At the r2SCAN level, CuHg2InSe4 in #8 shows a lattice constant a of 15.76 angstrom, a unit-cell parameter b of 4.230 angstrom, a lattice constant c of 7.305 angstrom, a crystal density of 6.882 g/cm³, an average nearest-neighbor distance ⟨dNN⟩ of 2.526 angstrom and a ∠(a, c) of the conventional cell of 117.5 °.
At the r2SCAN level, platinum substituting for gold in Li2AuSn2 in #70 (1 out of 6) shows a lattice constant a of 6.453 angstrom, a unit-cell parameter b of 6.470 angstrom, a lattice constant c of 19.68 angstrom, a doped-site bond distance d_avg, averaged over the 8 nearest neighbours of 2.680 angstrom and a volume change per atom of -1.003 %.
According to r2SCAN, Sr2AuCu in #160 has a lattice constant a of 4.481 angstrom, a lattice constant c of 23.12 angstrom, a crystal density of 5.400 g/cm³ and an average nearest-neighbor distance ⟨dNN⟩ of 2.913 angstrom.
At the r2SCAN level, L12 LiAl3 shows a lattice constant a of 3.996 angstrom. Experimentally, it has a = 4.01 Å (δ' (L1_2), precipitate in Al-Li alloys).